First-principles data

* Ru5Sc2Si3 [P4/mbm]: DFT (r2SCAN) computed band gap 0.00 eV